{"formula": "CsVSb", "sg": "P4/nmm", "xc": "PBEsol+DMFT", "electronic specific heat coefficient Cel/T [mJ/(mol K²)]": 20.013}
{"formula": "Ho3Ag4Sn4", "sg": "Immm", "xc": "DFT (r2SCAN)", "remark": "4f levels left out", "energy above the convex hull [meV per atom]": 17, "DOS at the Fermi level [per eV per atom]": 0.21, "unrenormalized Sommerfeld coefficient γ0 [mJ/(mol K²)]": 5.4, "density [g cm⁻³]": 9.24, "spin-orbit-corrected formation energy per atom [eV atom⁻¹]": -0.515}
{"formula": "Fe₁₀GaB₃ (iron gallium boride)", "sg": "Fm3̄m", "xc": "PBEsol+DMFT at 600 K with a fixed double counting", "proportion of states on the magnetic ions at the poorer edge of the DMFT band gap, defined as 0 if the gap is absent or set by a broad band [%]": 0.00, "electronic heat capacity coefficient by DMFT [mJ/(mol K²)]": 305}
{"formula": "FeNi", "sg": "P4/nmm", "xc": "DFT (r2SCAN)", "energy above the convex hull [meV per atom]": 71, "E_coh [eV atom⁻¹]": 4.69, "DOS at the Fermi level [per eV per atom]": 0.83, "unrenormalized Sommerfeld coefficient γ0 [mJ/(mol K²)]": 3.92, "density [g cm⁻³]": 8.51, "experiment": "FeNi (tetrataenite, P4/mmm): density = 8.275 g/cm³ (calculated from cell)"}
{"formula": "Sr₂Au₂Al intermetallic", "sg": "Fdd2", "xc": "DFT (r2SCAN)", "energy above the convex hull [meV per atom]": 37, "E_coh [eV atom⁻¹]": 3.51, "DOS at the Fermi level [per eV per atom]": 0.67, "unrenormalized Sommerfeld coefficient γ0 [mJ/(mol K²)]": 7.90, "density [g cm⁻³]": 7.40, "spin-orbit-corrected formation energy per atom [eV atom⁻¹]": -0.716}
{"formula": "La₄NPTe₂", "sg": "P2/m", "xc": "r2SCAN+rVV10", "energy above the convex hull [meV per atom]": 105, "E_coh [eV atom⁻¹]": 5.51, "DOS at the Fermi level [per eV per atom]": 0.42, "unrenormalized Sommerfeld coefficient γ0 [mJ/(mol K²)]": 7.92, "density [g cm⁻³]": 6.38, "spin-orbit-corrected formation energy per atom [eV atom⁻¹]": -1.728}
{"formula": "AgGa₃Al₂ intermetallic", "sg": "C2/m", "xc": "DFT (r2SCAN)", "energy above the convex hull [meV per atom]": 108, "E_coh [eV atom⁻¹]": 3.00, "DOS at the Fermi level [per eV per atom]": 0.35, "unrenormalized Sommerfeld coefficient γ0 [mJ/(mol K²)]": 4.98, "density [g cm⁻³]": 5.89}
{"formula": "AgAu₂GeSe₄", "sg": "I222", "xc": "r2SCAN+rVV10", "energy above the convex hull [meV per atom]": 96, "E_coh [eV atom⁻¹]": 3.29, "DOS at the Fermi level [per eV per atom]": 0.69, "unrenormalized Sommerfeld coefficient γ0 [mJ/(mol K²)]": 12.88, "density [g cm⁻³]": 7.81, "spin-orbit-corrected formation energy per atom [eV atom⁻¹]": -0.074}